Simulation summary

CaPdAgSn2 (C2) / MS-PBEl (remark: doubtful: it includes the strain energy of another functional's geometry) / relative energy vs. I-4m2 ordering -28.88 meV per atom